Calculations on the point defect Si_N in wurtzite-derived Mg₂N₃P (Wyckoff site 8b, x = 0.14, y = 0.2, z = 0.55) with r²SCAN with HSE06 band edges yield a charge-state transition level (3+/2+) referenced to the VBM of 0.51 eV, a charge-state transition level (3+/2+) under the CBM of 4.55 eV, a charge-state transition level (2+/1+) referenced to the VBM of 1.26 eV, a charge-state transition level (2+/1+) under the CBM of 3.80 eV, a charge-state transition level (1+/0) referenced to the VBM of 1.49 eV and a charge-state transition level (1+/0) under the CBM of 3.58 eV.